Calculated properties

Crystal; Symmetry; System; Method; Harmonic phonon heat capacity at 298 K calculated with a machine-learned potential [J/(mol K)]
Sr3Fe3TaSi2O14; P321; -; a learned potential, harmonic, at constant volume, without any electrons' part, on a structure that the potential relaxed and DFT didn't; 419
GeTa2Te6; P1; -; PET-MAD, harmonic, at constant volume, on a structure that the potential relaxed and DFT didn't; 217.8
MgSnAsP; I212121; -; a learned potential, harmonic, at constant volume, on a structure that the potential relaxed and DFT didn't; 90.4
Sr3La2Sb4; P41212; -; PET-MAD, harmonic, at constant volume, on a structure that the potential relaxed and DFT didn't; 220.5
TiCu5; F-43m; element: Ti; a learned potential, harmonic, at constant volume, without any electrons' part, on a structure that the potential relaxed and DFT didn't; 140.4
Ga8Si7CO28; P1; -; a learned potential, harmonic, at constant volume, without any electrons' part, on a structure that the potential relaxed and DFT didn't; 695
Hf2C; P-3m1; -; a learned potential, harmonic, at constant volume, without any electrons' part, on a structure that the potential relaxed and DFT didn't; 61.8
SrCdAlF7; Pnma; -; PET-MAD, harmonic, at constant volume, on a structure that the potential relaxed and DFT didn't; 208